With r2SCAN, we obtain for Hf2GaN (P6_3/mmc) a net magnetic moment of 0.00 μB/formula unit.
With r²SCAN+U, we obtain for KMoO(PO4)Cl (P4/nmm) a net moment per formula unit of 0.00 μB.
Calculations on HfP2 (Pnma) with r2SCAN yield a magnetic moment per formula unit of 0.00 μB.
Calculations on KAc4As2Te3 (R-3m) with r2SCAN yield a magnetic moment per formula unit of 0.00 μB.
With r²SCAN+U, we obtain for Tl3CrF6 (P2_1/c) a M_tot per f.u. of 3.0 μ_B.
With r2SCAN, we obtain for ReNF (P2_1/c) a total spin moment of 0.00 μB per formula unit.
Calculations on SrPbAs2 (I-42d) with r²SCAN+rVV10 yield a magnetic moment of 0.00 μB per formula unit.
With r²SCANh, we obtain for CaSbO2Br (P21/m) a net magnetic moment of 0.00 μB/formula unit.
With r²SCAN+D4, we obtain for Bi2PoTe2 (R-3m) a magnetic moment of 0.00 μB per formula unit.
With r2SCAN, we obtain for Sc12Fe6Sb (Im-3) a total spin moment of 7.31 μB per formula unit.
Calculations on Eu2HIF2 (P-3m1) with r2SCAN yield a magnetic moment per formula unit of 14.00 μB.
With HSE06, we obtain for CoPd4In3 (P2/m) a net moment per formula unit of 0.00 μB.
With HSE06, we obtain for Cs4BiCu6SbF22 (Cm) (remark: the magnetic order is undecided) a magnetic moment of 2.00 μB per formula unit.
Calculations on K3ThF8 (Pm-3m) with r2SCAN yield a total spin moment of 1.00 μB/formula unit.
With PBEsol, we obtain for LaPu2B6C3 (R-3m) (remark: not the ground state) a total magnetic moment of 9.30 μB per formula unit.
With HSE06, we obtain for Mn2CoZn (F-43m) (remark: another spin order may be lower) a total magnetic moment of 8.54 μB per formula unit.
Calculations on Fe2AlB2 (Cmmm) with TPSS yield a net moment per formula unit of 2.76 μB.
Calculations on NiBi2SnO6 (R3) with r2SCAN (remark: another spin order may be lower) yield a magnetic moment of 2.0 μB per formula unit.
Calculations on Fe2Zr3Ta2O13 (Cm) with PBE yield a net magnetic moment of 0.00 μB/formula unit.
Calculations on Ti10N13 (C2/m) with r2SCAN yield a total magnetic moment of 0.00 μB per formula unit.
Calculations on Li2CoTiO4 (C2/m) with LDA+U (remark: another spin order may be lower) yield a total spin moment of 3.00 μB per formula unit.
Calculations on NbO(PO4) (Imm2) with r2SCAN yield a magnetic moment per formula unit of 0.00 μB.
With PBEsol, we obtain for SrMnCO2 (Pmmm) a total spin moment of 0.00 μB/formula unit.
With HSEsol, we obtain for Ca8Hf3GeO16 (P2_1/m) a total spin moment per formula unit of 0.00 μB.